Computed values

Formula & Symmetry & Theory & Remark & Calculated E$_{gap}$ [eV] \\
\hline
monoclinic EuDyAgS$_{3}$ & C2/m & HSE06 & 4f levels left out & 1.03 \\